Simulation summary

## Pd$_{2}$AuSn$_{4}$ [C2/m, #12]
DFT-r2SCAN results
unit cell volume (14 atoms): 309.8 Å³

## NbNiIn [I4mm, #107]
DFT-r2SCAN results
unit cell volume: 97.38 Å³
number of formula units Z: 2
volume per atom: 16.23 Å³